Within DFT-PBEsol, tetragonal PbZr3 (space group I4/mmm) is found to have a unit cell volume of 177.7 Å³ and a number of atoms in the cell of 8.